DFT results

Cs6PdSb2 (R-3m, rhombohedral) by r²SCAN+rVV10 => unit cell volume (hexagonal axes, Z = 3) 1192 Å³
Ge3Mo5 (P6_3/mcm, hexagonal) by r²SCAN0 => unit cell volume 239.4 Å³, number of atoms in the cell 16
Hf2MgSn (P4/mmm, tetragonal) by PET-MAD-S 1.6 (machine-learned potential) => unit cell volume (4 atoms) 84.00 Å³, volume per atom 21.00 Å³
hexagonal LiO (P63/mmc) by DFT-PBE => volume of the conventional unit cell 66.25 Å³, number of atoms in the cell 8, volume per atom 8.281 Å³
Ca3Al2Si3O12 (Ia-3d) by hybrid DFT (HSE06) => cell volume V (Z = 8) 1664 Å³
wurtzite aluminium nitride (P6_3mc, hexagonal) by PET-OMat-S+D3(BJ) (machine-learned potential) => unit cell volume 41.61 Å³, number of formula units Z 2
In2Pt (Fm-3m, cubic) by RPBE => cell volume (Z = 4) 277.1 Å³, volume per atom 23.09 Å³
trigonal elemental selenium by PET-OMAD-S+D3(BJ) (machine-learned potential) (remark: doubtful: it relaxed to a cell whose proportions differ from the given one's by over 8%) => unit cell volume 67.21 Å³, number of atoms in the cell 3
Al4Fe5Ge (P4/mmm, tetragonal) by hybrid DFT (HSE06) (remark: doubtful: the cell isn't fully relaxed) => cell volume 122.8 Å³, number of atoms in the cell 10
Al2AsP (R-3m, rhombohedral) by DFT-PBEsol => volume of the conventional unit cell (hexagonal axes) 537.1 Å³, number of formula units Z 6
Ir2MgTa (Fm-3m, cubic) by DFT-PBEsol => volume of the unit cell 245.3 Å³, number of atoms in the cell 16, volume per atom 15.33 Å³
SSb3Zr5 (P6_3/mcm, hexagonal) by r²SCAN+rVV10 => cell volume 374.0 Å³, number of atoms in the cell 18
Nb2Pd3Se8 (Pbam, orthorhombic) by DFT (r2SCAN) => cell volume V 609.4 Å³, number of formula units Z 2
AlCdCuTe3 (Cm, monoclinic) by DFT-PBEsol => volume of the unit cell 348.9 Å³, number of atoms in the cell 12, volume per atom 29.08 Å³
Al6Cu6Er (Immm, orthorhombic) by DFT (r2SCAN) => unit cell volume (Z = 2) 367.9 Å³
AlGa2InP4 (P-4m2, tetragonal) by DFT (LDA) => unit-cell volume 169.2 Å³, number of formula units Z 1
F6SrTh (Fm-3m, cubic) by DFT-PBEsol => cell volume V 794.1 Å³, number of formula units Z 4
GeSn (Pmna, orthorhombic) by DFT (r2SCAN) => unit cell volume 229.5 Å³, number of formula units Z 4
CoCs2Se2 (Ibam, orthorhombic) by r²SCAN+rVV10 => unit cell volume (Z = 4) 685.2 Å³, volume per atom 34.26 Å³
CoAl2 (Fm-3m) by DFT (r2SCAN) => volume of the unit cell (12 atoms) 176.9 Å³, volume per atom 14.74 Å³
La2Na8O10 (R3m, rhombohedral) by DFT (r2SCAN) => volume of the unit cell (hexagonal axes, 60 atoms) 837.6 Å³, volume per atom 13.96 Å³
ZnHg5S6 (Pm) by SevenNet-l3i5+D3(BJ) (machine-learned potential) => volume of the conventional unit cell (Z = 1) 297.6 Å³
NiPSc (F-43m, cubic) by DFT (LDA) => unit-cell volume (12 atoms) 172.6 Å³, volume per atom 14.38 Å³
TiW3 (P4/mmm) by AM05 => unit cell volume 62.49 Å³, number of atoms in the cell 4, volume per atom 15.62 Å³
CeFeNSi (P4/nmm, tetragonal) by DFT (r2SCAN) => unit cell volume 119.0 Å³, number of formula units Z 2, volume per atom 14.88 Å³
Cl4GaINa4 (C2/m, monoclinic) by r²SCAN+rVV10 => unit-cell volume 497.8 Å³, number of formula units Z 2, volume per atom 24.89 Å³
MgZn4Zr (P6/mmm, hexagonal) by DFT (r2SCAN) => unit cell volume (6 atoms) 100.6 Å³
Ca2P2Zn (Cmc2_1, orthorhombic) by r²SCAN+rVV10 => volume of the unit cell (Z = 4) 434.2 Å³
BaPdSbSn (Cmcm, orthorhombic) by r²SCAN+rVV10 => unit cell volume 443.0 Å³, number of atoms in the cell 16
Ca2Ni2Zn (C2/m, monoclinic) by r²SCAN+rVV10 => cell volume V 186.5 Å³, number of atoms in the cell 10, volume per atom 18.65 Å³
iodine(III) chloride (P-1, triclinic) by r²SCAN+D4 => unit-cell volume 244.2 Å³, number of atoms in the cell 8
Hf2ZnN (R-3m) by r²SCAN+D3(BJ)-ATM => volume of the unit cell (hexagonal axes, 12 atoms) 183.0 Å³